First-principles data

When BaTaNbS6 in P3 is calculated with r2SCAN+rVV10, the vibrational entropy (50 K) is 50.4 J/(mol K), the vibrational entropy (100 K) is 116.1 J/(mol K), the vibrational entropy (200 K) is 224.1 J/(mol K), the vibrational entropy (298 K) is 301.5 J/(mol K), the vibrational entropy (600 K) is 450.0 J/(mol K) and the vibrational entropy (1000 K) is 562.5 J/(mol K).
We ran PBEsol+DMFT on Sc3NiZn2 in P2/m and found that its electronic heat capacity coefficient γ is 10.554 mJ/(mol K²).
We ran r2SCAN on Al2 Ba1 Mg5 in Immm, no. 71 and found that its energy above hull is 23 meV/atom, its cohesive energy is 2.33 eV/atom, its states at Fermi level is 0.39 per eV per atom, its unenhanced Sommerfeld coefficient is 7.28 mJ/(mol K²) and its density is 2.47 g/cm³.
We ran r2SCAN+rVV10 on Cu1 Ga1 Hg2 Te4 in I-42m, no. 121 and found that its isochoric heat capacity (50 K) is 102.4 J/(mol K), its isochoric heat capacity (100 K) is 159.2 J/(mol K), its isochoric heat capacity (200 K) is 188.0 J/(mol K), its isochoric heat capacity (298 K) is 194.4 J/(mol K), its isochoric heat capacity (600 K) is 198.4 J/(mol K) and its isochoric heat capacity (1000 K) is 199.2 J/(mol K).
We ran r2SCAN on Ga1 S2 Y3 in Immm, no. 71 and found that its energy above hull is 14 meV/atom, its cohesive energy is 5.30 eV/atom, its states at Fermi level is 0.18 per eV per atom, its unenhanced Sommerfeld coefficient is 2.52 mJ/(mol K²) and its density is 4.88 g/cm³.
We ran r2SCAN on Ca1 Rh6 Si4 in P-6m2, no. 187 and found that its energy above hull is 0.0 meV/atom, its cohesive energy is 5.81 eV/atom, its states at Fermi level is 0.32 per eV per atom, its unenhanced Sommerfeld coefficient is 8.2 mJ/(mol K²) and its density is 8.08 g/cm³.
We ran r2SCAN on Co2 Pd2 Pt3 in C2/m, no. 12 and found that its energy above hull is 33 meV/atom, its cohesive energy is 5.04 eV/atom, its states at Fermi level is 0.76 per eV per atom, its unenhanced Sommerfeld coefficient is 12.60 mJ/(mol K²), its density is 15.35 g/cm³ and its formation energy with spin-orbit coupling is -0.078 eV/atom.
When Li6Mg3Zn in P21/m is calculated with r2SCAN, the energy above hull is 21 meV/atom, the cohesive energy is 1.66 eV/atom, the states at Fermi level is 0.39 per eV per atom, the unenhanced Sommerfeld coefficient is 9.2 mJ/(mol K²) and the density is 1.59 g/cm³.
We ran r2SCAN on CaFe2O4-type BaGd2O4 and found that its volume at 300 K is 16.34 Å³/atom, its density at 300 K is 7.49 g/cm³, its static bulk modulus is 115 GPa, its bulk modulus at 0 K is 113 GPa, its bulk modulus at 300 K is 111 GPa and its heat capacity at constant pressure at 300 K is 154.0 J/(mol K).
We ran PBEsol+DMFT on Al1 Mg1 Ni2 in P4/mmm, no. 123 and found that its electronic heat capacity coefficient γ is 5.592 mJ/(mol K²).
When LaSc2Ir9 in R-3m is calculated with r2SCAN, the energy above hull is 66 meV/atom, the cohesive energy is 6.92 eV/atom, the states at Fermi level is 1.12 per eV per atom, the unenhanced Sommerfeld coefficient is 31.6 mJ/(mol K²), the density is 15.8 g/cm³ and the formation energy with spin-orbit coupling is -0.599 eV/atom.
When Ge2 La1 Ni1 in Cmmm, no. 65 is calculated with r2SCAN, the energy above hull is 63 meV/atom, the cohesive energy is 4.83 eV/atom, the states at Fermi level is 0.46 per eV per atom, the unenhanced Sommerfeld coefficient is 4.36 mJ/(mol K²) and the density is 7.32 g/cm³.
We ran r2SCAN, quasi-harmonic to first order, at constant pressure, with the electrons' part, if any on FeB-type ZrSi and found that its heat capacity at constant pressure at 300 K by r2SCAN is 44.6 J/(mol K).
We ran PBEsol+DMFT on C2 Nb1 V1 in R-3m, no. 166 and found that its electronic heat capacity coefficient γ is 4.668 mJ/(mol K²).
We ran r2SCAN on Co1 Nb1 Sc1 in C2/m, no. 12 and found that its energy above hull is 110 meV/atom, its cohesive energy is 5.15 eV/atom, its states at Fermi level is 0.73 per eV per atom, its unenhanced Sommerfeld coefficient is 5.16 mJ/(mol K²) and its density is 6.35 g/cm³.
We ran r2SCAN on Ca4 N8 Nb3 Sc1 in R-3m, no. 166 and found that its energy above hull is 39 meV/atom, its cohesive energy is 5.86 eV/atom, its states at Fermi level is 0.22 per eV per atom, its unenhanced Sommerfeld coefficient is 8.2 mJ/(mol K²) and its density is 5.05 g/cm³.